Computed values

OsKONBr5 in P-1, #2 by r2SCAN+rVV10 => O quadrupolar coupling constant C_Q (absolute value) 5.11 MHz, frequency of the uppermost O NQR line 1.53 MHz, principal EFG component V_zz at the N site -2.76 ×10²¹ V/m², asymmetry parameter η of the N EFG tensor 0.04, N quadrupolar coupling constant C_Q (absolute value) 1.37 MHz, frequency of the uppermost N NQR line 1.04 MHz
CrGa3Mg2S8 in R-3m, #166 by r2SCAN => Ga quadrupolar coupling constant C_Q (absolute value) 3.86 MHz, frequency of the uppermost Ga NQR line 2.00 MHz, principal EFG component V_zz at the Cr site -0.79 ×10²¹ V/m², asymmetry parameter η of the Cr EFG tensor 0.00, Cr quadrupolar coupling constant C_Q (absolute value) 2.88 MHz, frequency of the uppermost Cr NQR line 1.44 MHz
Ga4Pd5La2 in Fmmm, #69 by r2SCAN => Ga quadrupolar coupling constant C_Q (absolute value) 35.5 MHz, frequency of the uppermost Ga NQR line 18.0 MHz
MnSrBaTe3 in Pnma, #62 by r2SCAN+rVV10 => Sr quadrupolar coupling constant C_Q (absolute value) 16.8 MHz, frequency of the uppermost Sr NQR line 2.65 MHz, principal EFG component V_zz at the Mn site -1.21 ×10²¹ V/m², asymmetry parameter η of the Mn EFG tensor 0.47, Mn quadrupolar coupling constant C_Q (absolute value) 9.66 MHz, frequency of the uppermost Mn NQR line 2.78 MHz